HfZr2TiO8 (C222) | MACE-MPA-0+D3(BJ) (machine-learned potential) | conventional cell volume: 331.2 Å³ | number of formula units Z: 2
Au3TaS3Te (R3m) | HSE06 | conventional cell volume (hexagonal axes): 658.2 Å³ | number of atoms in the cell: 24 | volume per atom: 27.42 Å³